First-principles data

ScTaOs₂(331) slab (No. 225) by r²SCAN -> WF 4.12 eV
NbVW₂S₈(010) slab (No. 25), 2 S termination above NbW by r2SCAN+rVV10 -> WF 6.09 eV